trigonal Al3 As1 N1 P1 (space group No. 156) by r²SCAN -> volume of the conventional unit cell 105.4 Å³, number of formula units Z 1